Cl1 F1 O1 Sr2 [C2/m] was studied in r²SCAN, where its calculated band gap E<sub>g</sub> equals 3.65 eV. Within PBEsol, Co4 Mn2 Pt3 [C2/m] (-3.6% biaxial strain parallel to (001)) is found to have a calculated band gap E<sub>g</sub> of 0.00 eV. A sheet of InSb3S2Te4 [P1] (1 layer) was studied in HSE06+D3(BJ), where its calculated band gap E<sub>g</sub> equals 1.05 eV. LaAlH6 [R-3m] was studied in HSE06, where its calculated band gap E<sub>g</sub> equals 3.36 eV. Within HSE06, Fe1 Zn1 [P4/mmm] is found to have a calculated band gap E<sub>g</sub> of 0.00 eV. Within r²SCAN, Ce1 La1 O2 Os2 P2 [P4mm] is found to have a calculated band gap E<sub>g</sub> of 0.00 eV. Fe1 Nb5 O14 [P1] was studied in HSE06, where its calculated band gap E<sub>g</sub> equals 3.40 eV. beta-NiZn [Pm-3m] was studied in r2SCAN+rVV10, where its calculated band gap E<sub>g</sub> equals 0.00 eV. Within HSE06, Hg2 Np1 O4 [P-1] is found to have a calculated band gap E<sub>g</sub> of 2.08 eV. Zr3CuAu2Ga3Sn3 [P-1] (-3% biaxial strain in the (010) plane) was studied in WC, where its calculated band gap E<sub>g</sub> equals 0.00 eV. GaSe2 [P-1] was studied in HSE06, where its calculated band gap E<sub>g</sub> equals 1.34 eV. Pd3 Te2 [Cmcm] was studied in revTPSS, where its calculated band gap E<sub>g</sub> equals 0.00 eV. Al1 Mn2 O7 Sr2 Y1 [Ima2] was studied in HSE06, where its calculated band gap E<sub>g</sub> equals 2.54 eV. Ag1 F9 Xe1 [I4/m] was studied in HSE06, where its calculated band gap E<sub>g</sub> equals 3.57 eV. HfTiS4 [P-3m1] (+1.2% biaxial strain in the (0001) plane) was studied in rev-vdW-DF2, where its calculated band gap E<sub>g</sub> equals 0.28 eV. B3 Ca1 N1 [P4/mbm] was studied in HSE06, where its calculated band gap E<sub>g</sub> equals 0.24 eV.